Calculated properties

Q: What does SevenNet-l3i5+D3(BJ) (machine-learned potential) give for orthorhombic BSeCl (Amm2, no. 38)?
A: The volume is 25.5 Å³/atom.

Q: What does HSE06 give for rhombohedral Ba3LaRhO6 (R-3c, no. 167)?
A: The computed smallest valence-to-conduction band separation at the same k-point is 3.62 eV and the computed band gap in the presence of spin-orbit coupling is 3.55 eV.

Q: What does PBE0 give for a Sr-for-Hf substitution neighboring a Sr-for-Hf substitution in HZO (HfZrO4) (Pc, no. 7) (an ordered alloy) (remark: Sr_Hf–Sr_Hf(-4) can rearrange into a lower defect)?
A: The ε(2−/4−) − E_v is 2.06 eV.

Q: What does HSE06+D3 give for orthorhombic TlAgSe (Pnma, no. 62)?
A: The computed E_gap is 0.97 eV.